orthorhombic CsSmCdTe3 [Cmcm] was studied in HSEsol, where its volume of the conventional unit cell (24 atoms) equals 899.0 Å³. double perovskite La2FeCrO6 [R-3] was studied in r²SCAN+U, where its cell volume (hexagonal axes) equals 359.1 Å³ and its number of formula units Z equals 3. Within GGA-PBEsol, monoclinic Sc5GaN6 [C2/m] is found to have a unit cell volume of 262.4 Å³ and a number of formula units Z of 2. hexagonal LuAgTl [P-62m] was studied in r²SCAN, where its unit cell volume equals 202.6 Å³ and its number of formula units Z equals 3. Within PET-OMAD-S (machine-learned potential), tetragonal LaNi2B2C [I4/mmm] is found to have a unit cell volume of 137.3 Å³ and a number of formula units Z of 2. Within r²SCAN, LaTiSbO6 [P312] is found to have a cell volume of 122.7 Å³ and a number of atoms in the cell of 9. Within vdW-DF3-opt2, CsCu3S2 [P-3m1] is found to have a unit cell volume of 155.1 Å³ and a number of formula units Z of 1. Within r²SCAN, Yb2TlPb2 [Cmmm] is found to have a cell volume (Z = 4) of 562.0 Å³. Within r²SCAN, orthorhombic K2PdSb2 [Cmcm] is found to have a unit cell volume of 660.2 Å³, a number of formula units Z of 4 and a volume per atom of 33.01 Å³. Within GGA-PBEsol, orthorhombic TaCrN2 [Imm2] is found to have a unit cell volume of 75.02 Å³ and a number of formula units Z of 2. Within r²SCAN, tetragonal VMn2Co [P4/mmm] is found to have a cell volume V of 49.96 Å³ and a number of formula units Z of 1. Within r²SCAN, AgTiO2F perovskite is found to have a cell volume of 229.8 Å³ and a number of atoms in the cell of 20.